Simulation summary

[LDA] orthorhombic Ge4 Nb1 Ta2 Ti3 (space group Amm2) (remark: doubtful: it includes the strain energy of another functional's geometry): formation energy = -0.62 eV/atom
[r²SCAN] HfZrRh (space group P4/nmm): formation energy = -0.62 eV/atom
[LDA] monoclinic C1 Ge3 Hf1 Si2 Sn1 (space group Cm) (remark: doubtful: it includes the strain energy of another functional's geometry): formation energy = 0.23 eV/atom
[HSE06] monoclinic B3 K1 O9 Zn4 (space group P2/c): formation energy = -2.06 eV/atom
[r²SCAN+rVV10] rhombohedral In1 Li1 S1 Se1 (space group R3m): formation energy = -1.04 eV/atom
[SevenNet-l3i5 (machine-learned potential)] orthorhombic Ir1 Mo1 Pt1 W1 (space group Pmmm): formation energy = -0.27 eV/atom
[r²SCAN] monoclinic Al1 Co1 La1 (space group C2/m): formation energy = -0.32 eV/atom
[r²SCAN] orthorhombic Sn1 Y2 Zn3 (space group Fmmm): formation energy = -0.55 eV/atom
[r²SCAN] tetragonal Cd1 Cu1 Ga1 Hg1 S4 (space group I-4): formation energy = -0.59 eV/atom
[r²SCAN+U+rVV10] monoclinic Br3 Cs1 Ti1 (space group C2/m): formation energy = -1.75 eV/atom
[r²SCAN+rVV10] monoclinic S6 Sn1 Sr5 (space group C2/m): formation energy = -2.13 eV/atom
[SevenNet-0 (machine-learned potential)] cubic Al1 Cu2 Pt1 (space group F-43m): formation energy = -0.48 eV/atom
[r²SCAN+rVV10] orthorhombic Ba2 Cu1 Np1 S5 (space group Cmc2_1): formation energy = -1.79 eV/atom
[r²SCAN+U+rVV10] trigonal Br6 Cs1 Dy1 V1 (space group P312): formation energy = -1.80 eV/atom
[PBEsol] rhombohedral Ag3 Co4 Ni1 (space group R-3m): formation energy = 0.42 eV/atom
[r²SCAN] monoclinic BaBiO3 (space group C2/m): formation energy = -2.00 eV/atom
[r²SCAN] tetragonal dimolybdenum boride: formation energy = -0.33 eV/atom [observed: formation enthalpy -106.8 kJ/mol (tetragonal)]
[r²SCAN] tetragonal O7 Pa1 Rb1 V2 (space group P4/mmm): formation energy = -2.91 eV/atom
[PBEsol] trigonal Au2 Ge2 Y1 Zr1 (space group P3m1): formation energy = -0.71 eV/atom
[r²SCAN] cubic Ba2 Cd1 Ir1 O6 (space group Fm-3m): formation energy = -1.94 eV/atom
[r²SCAN+rVV10] triclinic I7 Li1 (space group P-1): formation energy = -0.31 eV/atom
[LAK] tetragonal As3 Nb1 Sc2 (space group I4/mmm) (remark: doubtful: it includes the strain energy of another functional's geometry): formation energy = -1.00 eV/atom
[r²SCAN+D3(BJ)-ATM] orthorhombic I2 Li1 Rb1 (space group Immm) (remark: doubtful: it includes the strain energy of another functional's geometry): formation energy = -1.74 eV/atom
[r²SCAN] monoclinic B1 S4 Sr1 Y1 (space group P2_1/m): formation energy = -1.75 eV/atom
[r²SCAN] SrGaNbO5 (space group C2/c): formation energy = -2.84 eV/atom
[r²SCAN] trigonal In6 Se17 W4 (space group P312): formation energy = -0.62 eV/atom
[r²SCAN] Sr2PdO4 (space group I4/mmm): formation energy = -2.01 eV/atom
[HSE06] orthorhombic N4 Si1 Sn1 Zn2 (space group Pmn2_1): formation energy = -0.41 eV/atom
[r²SCAN] orthorhombic Cu2 Ge1 S2 Se1 (space group Imm2): formation energy = -0.39 eV/atom
[LDA] cubic Cu12 Mo1 (space group Im-3) (remark: doubtful: it includes the strain energy of another functional's geometry): formation energy = 0.32 eV/atom
[PBEsol] rhombohedral Ta6 W1 (space group R-3): formation energy = -0.02 eV/atom
[r²SCAN] rhombohedral antimony arsenide (space group R3m): formation energy = 0.00 eV/atom